Simulation summary

Ru2MnGa (P4/mmm) | r2SCAN | absorptive part of the interband relative permittivity at 3 eV 21 | absorptive part of the interband relative permittivity at 5 eV 9.2
CaZrFe4Si4 (P4/mmm) | r2SCAN | magnetization 0.76 T | spin polarization of the density of states at the Fermi level 1 %